According to r2SCAN meta-GGA, Cu₃Se₂ on top of silicon(001) has an energy per unit interface area of 0.42 J m-2.

At the r2SCAN meta-GGA level, Ni2B on In2AsP(001) shows an energy per unit interface area of 0.99 J m-2.

At the r2SCAN meta-GGA level, titanium disilicide on top of beryllium telluride (001) shows an energy per unit interface area of 1.28 J m-2.

According to r2SCAN meta-GGA, LaNi₃ on top of indium phosphide (001) has an energy per unit interface area of -1.45 J m-2.

At the r2SCAN meta-GGA level, TiPdGe on Ga2AsP(001) shows an energy per unit interface area of 0.55 J m-2.

According to r2SCAN meta-GGA, niobium on top of aluminum antimonide (110) has an energy per unit interface area of 0.654 J m-2.

According to r2SCAN meta-GGA, TiPt3 on GaN(10-10) has an energy per unit interface area of 1.32 J m-2.

At the r2SCAN meta-GGA level, titanium on top of AlGaAs₂(001) shows an energy per unit interface area of -0.68 J m-2.

At the r2SCAN meta-GGA level, WRh3 on SiGe(110) shows an energy per unit interface area of 0.16 J m-2.

At the r2SCAN meta-GGA level, Ca₅Ge₃ on top of germanium(111) shows an energy per unit interface area of 0.25 J m-2.

At the r2SCAN meta-GGA level, trivanadium silicide on top of silicon(111), with Ag segregated at the interface shows an energy per unit interface area of 0.86 J m-2.

At the r2SCAN meta-GGA level, Zr2Rh on Ge(001) shows an energy per unit interface area of -0.68 J m-2.

According to r2SCAN meta-GGA, zirconium disilicide on top of silicon(110), with As segregated at the interface has an energy per unit interface area of 1.10 J m-2.

According to r2SCAN meta-GGA, tantalum diboride on top of β-Ga₂O₃(100) has an energy per unit interface area of 1.20 J m-2.

According to r2SCAN meta-GGA, YZn₃ on top of Ga₂AsP(110) has an energy per unit interface area of 0.49 J m-2.

At the r2SCAN meta-GGA level, Gd₅Si₃ on top of 6H-SiC(0001) shows an energy per unit interface area of 1.55 J m-2.

According to r2SCAN meta-GGA, Au₃Cu on top of AlGaAs₂(110) has an energy per unit interface area of 0.64 J m-2.

At the r2SCAN meta-GGA level, ScAu on top of germanium(111) shows an energy per unit interface area of 0.01 J m-2.

According to r2SCAN meta-GGA, platinum on top of zinc telluride (110) has an energy per unit interface area of 0.44 J m-2.

According to r2SCAN meta-GGA, ScNi2Ga on diamond(111) has an energy per unit interface area of 2.71 J m-2.

According to r2SCAN meta-GGA, ZrGa₂ on top of InGaAs₂(110) has an energy per unit interface area of 0.66 J m-2.

At the r2SCAN meta-GGA level, α-FeSi₂ on top of InGaAs₂(001) shows an energy per unit interface area of 2.07 J m-2.

At the r2SCAN meta-GGA level, silver on top of indium arsenide (001) shows an energy per unit interface area of 0.72 J m-2.

At the r2SCAN meta-GGA level, YRh2 on ZnO(10-10) shows an energy per unit interface area of -1.79 J m-2.